First-principles data

1. KMn₂O₄ in No. 11: r2SCAN volume of the unit cell 187.5 Å³, number of atoms in the cell 14
2. RhSeCl in No. 186: r2SCAN volume of the unit cell 132.4 Å³, number of atoms in the cell 6, volume per atom 22.06 Å³
3. GeSn₂Se₂Te in No. 42: LDA volume of the unit cell 633.2 Å³, number of formula units Z 4
4. Dy2Hf2O7 in Fd-3m: r2SCAN+rVV10 volume of the unit cell (88 atoms) 1132 Å³
5. indium selenide bromide (InSeBr) in No. 11: r2SCAN+D3(BJ) volume of the unit cell 170.1 Å³, number of formula units Z 2, volume per atom 28.36 Å³
6. Rb₂LiMnH₆ in No. 164: MACE-MPA-0 (machine-learned potential) volume of the unit cell (10 atoms) 141.1 Å³, volume per atom 14.11 Å³
7. LiMgIr₄Sn₄ in No. 25: r2SCAN volume of the unit cell 184.9 Å³, number of atoms in the cell 10
8. Mg₅Pd₄Pt in No. 123: PBEsol volume of the unit cell (10 atoms) 154.6 Å³
9. zirconium selenite (Zr(SeO₃)₂) in No. 4: r2SCAN volume of the unit cell 289.4 Å³, number of atoms in the cell 18, volume per atom 16.08 Å³
10. CaGeTe₂ in No. 166: r2SCAN volume of the unit cell (hexagonal axes) 359.2 Å³, number of atoms in the cell 12
11. PbLu₂F₈ in No. 12: r2SCAN volume of the unit cell (22 atoms) 284.7 Å³
12. Mg₂CdZn₃Te₆ in No. 156: PET-OMat-S (machine-learned potential) volume of the unit cell (Z = 1) 387.3 Å³, volume per atom 32.28 Å³
13. Ti₂MoMn in No. 225: PBEsol volume of the unit cell 227.2 Å³, number of formula units Z 4
14. ZnAlON in Pca21: r2SCANh volume of the unit cell 175.2 Å³, number of formula units Z 4
15. Ag₂GeS₃ in No. 36: r2SCAN volume of the unit cell 535.2 Å³, number of atoms in the cell 24, volume per atom 22.30 Å³
16. Nb3VSe10 in Pm: rev-vdW-DF2 volume of the unit cell 356.2 Å³, number of formula units Z 1
17. La3Ni2Al7 in R-3m: r2SCAN volume of the unit cell (hexagonal axes, Z = 3) 703.4 Å³
18. Zr₃TiSe₈ in No. 164: rev-vdW-DF2 volume of the unit cell 291.6 Å³, number of atoms in the cell 12
19. ScAgC in C2/m: r2SCAN volume of the unit cell (Z = 4) 195.8 Å³
20. Mg3Co2Ga in P4/mmm: SevenNet-l3i5 (machine-learned potential) volume of the unit cell 97.45 Å³, number of formula units Z 1
21. La₆Rh₃Te in No. 11: r2SCAN+rVV10 volume of the unit cell (Z = 2) 602.0 Å³, volume per atom 30.10 Å³
22. Sn₃Ge₃As₈ in No. 166: r2SCAN+D3(BJ)-ATM volume of the unit cell (hexagonal axes, 42 atoms) 1016 Å³
23. CaPt₂AlSn in No. 129: vdW-DF3-opt2 volume of the unit cell 202.1 Å³, number of formula units Z 2
24. ScFe3Si2 in Pmmn: r2SCAN volume of the unit cell (36 atoms) 486.4 Å³, volume per atom 13.51 Å³
25. CrVO4-type titanium(III) phosphate in No. 63: r2SCAN volume of the unit cell (Z = 4) 267.4 Å³, volume per atom 11.14 Å³
26. NiZrGeAs in P4/nmm: r2SCAN+rVV10 volume of the unit cell 127.5 Å³, number of formula units Z 2, volume per atom 15.94 Å³
27. Ba₂Co₂Ge₂C in No. 2: r2SCAN volume of the unit cell 151.6 Å³, number of formula units Z 1, volume per atom 21.66 Å³
28. Sn2CGe in P-4m2: PET-OMAD-S (machine-learned potential) volume of the unit cell 86.51 Å³, number of formula units Z 1
29. LiErTe₂ in No. 141: r2SCAN+rVV10 volume of the unit cell 449.1 Å³, number of atoms in the cell 16
30. LaMg₂H₇ in No. 92: r2SCAN volume of the unit cell (40 atoms) 382.8 Å³
31. Ti₃IrPdIn₃ in No. 174: PET-MAD-S 1.6 (machine-learned potential) volume of the unit cell (Z = 1) 143.1 Å³, volume per atom 17.89 Å³
32. Ag₂MgSiO₄ in No. 82: r2SCAN volume of the unit cell 207.1 Å³, number of atoms in the cell 16, volume per atom 12.94 Å³